In2Te2S in Imm2, orthorhombic by perturbation theory (r²SCAN) => electronic contribution to the dielectric constant as entered in AMSET 7.8